{"compound": "trigonal InGaMo2O8", "space_group": "No. 164", "method": "PBEsol", "cell volume [Å³]": 198.6, "number of formula units Z": 1}